r²SCAN gives BaPbZr₂O₆ in Imm2, orthorhombic a V/N of 14.8 Å³ per atom.
r²SCAN predicts that RhPt₂B in Pmmn, orthorhombic has a density of electronic states g(E) within roughly 0.4 eV on either side of the Fermi level of 0.653 states/eV per atom.